Calculations on Ti2Ir3In (space group P4/mmm) with DFT (r2SCAN) yield an average Bader volume of Ti of 8.7 Å³, an average Bader volume of Ir of 20.4 Å³ and an average Bader volume of In of 14.9 Å³.

Calculations on RhBi<sub>2</sub> (space group P2<sub>1</sub>/c) with DFT (r2SCAN) yield an average Bader volume of Rh of 20.0 Å³ and an average Bader volume of Bi of 27.2 Å³.